r2SCAN meta-GGA gives Ni₆CrMg [P4/mmm, no. 123] an unscreened Drude ħω_p of 3.26 eV, a minimum unscreened plasma energy over polarizations of 2.29 eV, a lowest plasmon frequency of 10.83 eV, a localised surface plasmon Q factor (−ε_1/ε_2) for 633 nm light of 0.55, a solar absorptance α_s (opaque) of 32 % and a luminous transmittance of a 10 nm thick film of 15 %. r2SCAN meta-GGA predicts that La6CN3F2 [C2/m] has an unscreened Drude ħω_p of 3.88 eV, a minimum unscreened plasma energy over polarizations of 3.73 eV, a lowest plasmon frequency of 11.76 eV, a solar absorptance α_s (opaque) of 56 %, a luminous transmittance of a 10 nm thick film of 73 % and a spectral width of the indefinite-permittivity range of 0.00 eV. r2SCAN meta-GGA predicts that Sn₂Ga₂In₃ [C2/m, no. 12] has an unscreened Drude ħω_p of 7.25 eV, a minimum unscreened plasma energy over polarizations of 6.57 eV, a lowest plasmon frequency of 12.25 eV, a localised surface plasmon Q factor (−ε_1/ε_2) for 633 nm light of 1.3, a solar absorptance α_s (opaque) of 17 % and a luminous transmittance of a 10 nm thick film of 11 %. r2SCAN meta-GGA predicts that trigonal barium silicide [P3̄m1, no. 164] has an unscreened Drude ħω_p of 3.45 eV, a minimum unscreened plasma energy over polarizations of 2.92 eV, a lowest plasmon frequency of 11.69 eV, a solar absorptance α_s (opaque) of 58 %, a luminous transmittance of a 10 nm thick film of 34 % and a spectral width of the indefinite-permittivity range of 0.00 eV. r2SCAN meta-GGA gives GaZnFeMn [I4̄m2, no. 119] an unscreened Drude ħω_p of 5.66 eV, a minimum unscreened plasma energy over polarizations of 5.26 eV, a lowest plasmon frequency of 16.07 eV, a localised surface plasmon Q factor (−ε_1/ε_2) for 633 nm light of 0.05, a solar absorptance α_s (opaque) of 41 % and a luminous transmittance of a 10 nm thick film of 27 %. r2SCAN meta-GGA predicts that Mg4Ag5Ga2 [P2/m] has an unscreened Drude ħω_p of 5.46 eV, a minimum unscreened plasma energy over polarizations of 4.95 eV, a lowest plasmon frequency of 9.47 eV, a localised surface plasmon Q factor (−ε_1/ε_2) for 633 nm light of 0.79, a solar absorptance α_s (opaque) of 21 % and a luminous transmittance of a 10 nm thick film of 17 %. r2SCAN meta-GGA predicts that GaAuCa₂ [P2₁/m, no. 11] has an unscreened Drude ħω_p of 3.86 eV, a minimum unscreened plasma energy over polarizations of 2.34 eV, a lowest plasmon frequency of 11.13 eV, a localised surface plasmon Q factor (−ε_1/ε_2) for 633 nm light of 0.97, a solar absorptance α_s (opaque) of 33 % and a luminous transmittance of a 10 nm thick film of 45 %. r2SCAN meta-GGA predicts that TlPd₅Te [P4/mmm, no. 123] has an unscreened Drude ħω_p of 3.52 eV, a minimum unscreened plasma energy over polarizations of 3.44 eV, a localised surface plasmon Q factor (−ε_1/ε_2) for 633 nm light of 0.50, a solar absorptance α_s (opaque) of 38 %, a luminous transmittance of a 10 nm thick film of 24 % and a spectral width of the indefinite-permittivity range of 0.00 eV. r2SCAN meta-GGA gives RhNiLa [P6̄m2, no. 187] an unscreened Drude ħω_p of 2.11 eV, a minimum unscreened plasma energy over polarizations of 2.02 eV, a lowest plasmon frequency of 9.94 eV, a solar absorptance α_s (opaque) of 41 %, a luminous transmittance of a 10 nm thick film of 16 % and a spectral width of the indefinite-permittivity range of 0.00 eV. r2SCAN meta-GGA predicts that Sr3CaAl8 [P3m1] has an unscreened Drude ħω_p of 4.44 eV, a minimum unscreened plasma energy over polarizations of 3.94 eV, a lowest plasmon frequency of 12.55 eV, a localised surface plasmon Q factor (−ε_1/ε_2) for 633 nm light of 0.33, a solar absorptance α_s (opaque) of 34 % and a luminous transmittance of a 10 nm thick film of 27 %. r2SCAN meta-GGA predicts that MgIrGa [I4mm] has an unscreened Drude ħω_p of 3.22 eV, a minimum unscreened plasma energy over polarizations of 2.92 eV, a lowest plasmon frequency of 17.91 eV, a solar absorptance α_s (opaque) of 53 %, a luminous transmittance of a 10 nm thick film of 23 % and a spectral width of the indefinite-permittivity range of 0.00 eV. r2SCAN meta-GGA predicts that VTi₂Zr [P4/mmm, no. 123] has an unscreened Drude ħω_p of 3.80 eV, a minimum unscreened plasma energy over polarizations of 3.38 eV, a lowest plasmon frequency of 9.15 eV, a solar absorptance α_s (opaque) of 42 %, a luminous transmittance of a 10 nm thick film of 24 % and a spectral width of the indefinite-permittivity range of 0.00 eV. r2SCAN meta-GGA predicts that AlAg₄Mg [Amm2, no. 38] has an unscreened Drude ħω_p of 7.90 eV, a minimum unscreened plasma energy over polarizations of 7.46 eV, a lowest plasmon frequency of 8.07 eV, a localised surface plasmon Q factor (−ε_1/ε_2) for 633 nm light of 1.1, a solar absorptance α_s (opaque) of 20 % and a luminous transmittance of a 10 nm thick film of 32 %. r2SCAN meta-GGA predicts that IrPdGa2 [P4/mmm] has an unscreened Drude ħω_p of 6.26 eV, a minimum unscreened plasma energy over polarizations of 5.53 eV, a lowest plasmon frequency of 18.67 eV, a solar absorptance α_s (opaque) of 43 %, a luminous transmittance of a 10 nm thick film of 28 % and a spectral width of the indefinite-permittivity range of 0.00 eV. r2SCAN meta-GGA predicts that PtSmGe [Pnma, no. 62] has an unscreened Drude ħω_p of 3.84 eV, a minimum unscreened plasma energy over polarizations of 3.36 eV, a lowest plasmon frequency of 15.28 eV, a solar absorptance α_s (opaque) of 50 %, a luminous transmittance of a 10 nm thick film of 35 % and a spectral width of the indefinite-permittivity range of 0.00 eV. r2SCAN meta-GGA gives AlSc₇ [Fm3̄m, no. 225] an unscreened Drude ħω_p of 2.51 eV, a lowest plasmon frequency of 13.19 eV, a localised surface plasmon Q factor (−ε_1/ε_2) for 633 nm light of 0.65, a solar absorptance α_s (opaque) of 39 %, a luminous transmittance of a 10 nm thick film of 37 % and a ⟨ε_2^inter⟩ (800–2500 nm) of 47.